Simulation summary

rhombohedral Ga3LiK2F12 (R-3m, rhombohedral)
functional: r2SCAN
effective mass of electrons in the (001) plane: 0.58 m0
electron effective mass along c: 0.62 m0

orthorhombic Nd3SbO7 (Cmcm, orthorhombic)
functional: r2SCAN
electron effective mass me* along the a direction: 0.58 m0
electron effective mass along c: 0.59 m0
effective electron mass in the b direction: 0.60 m0

triclinic V3O2F6 (P-1, triclinic)
functional: r2SCAN+U
effective electron mass in the b direction: 0.86 m0

KV6O11 (P21)
functional: r2SCAN+U
effective electron mass in the b direction: 4.9 m0
effective mass mn* for electrons 5° away from the a axis: 6.3 m0
electron effective mass in a direction tilted 5 degrees from the perpendicular to the ab plane: 12 m0

monoclinic C12H32CaO19 (C2, monoclinic)
functional: r2SCAN+rVV10
effective mass mn* for electrons 2° away from the a axis: 5.0 m0
effective electron mass in the b direction: 6.8 m0

triclinic C17H17N3O3 (P-1, triclinic)
functional: r2SCAN+rVV10
effective mass mn* for electrons 6° away from the c axis: 2.1 m0
electron effective mass at 23° from the normal to the bc plane: 6.2 m0
electron m* at 19° relative to [1−10]: 8.1 m0

Ca2GeBr6 (P-31m)
functional: r2SCAN+rVV10
effective mass of electrons in the (001) plane: 1.3 m0
electron effective mass along c: 2.1 m0

monoclinic UPbRb2S4 (P2/m, monoclinic)
functional: r2SCAN+rVV10
effective electron mass in the b direction: 2.9 m0
electron effective mass along c: 5.1 m0